At the r²SCAN+rVV10 level, Fm-3m Na2S(110) on Pnma SnSe(100), fit 2 shows a work of separation of 0.538 J/m², a shortest distance across of 2.86 Å and an interface dipole of -0.890 eV.
According to r²SCAN+rVV10, Mo3Si(100) on CaMgC2O6(10-14) (remark: this method failed a lab check: work of separation) has a work of separation of 0.789 J/m².